Computed values

formula  space group  method  result
RbHg(CO<sub>3</sub>)F  #174  DD-r2SCANH with spin-orbit coupling  computed band gap 5.18 eV
BaGa<sub>3</sub>Sn  #107  r2SCAN, from the optical spectrum  Drude plasma energy ħω_p 4.81 eV
Rb2CoO3  Cmcm  HSE06  computed band gap 3.10 eV
LiBe<sub>2</sub>(BO<sub>3</sub>)Cl<sub>2</sub>  #146  HSE06  computed lowest direct bandgap 6.37 eV